Calculated properties

According to HSE, ordered Ba0.75Ca0.25Te0.5Se0.5 in Ima2 has a total-energy difference E − E(ordered Cmmm) of -37.67 meV atom⁻¹. At the HSE level, ordered Ta1.5Nb1.5W2Mo2 in Amm2 (33% unlike-species pairs, Amm2 ordering) (remark: doubtful: it includes the strain energy of another functional's geometry) shows a total-energy difference E − E(ordered Cmmm) of -0.368 meV atom⁻¹.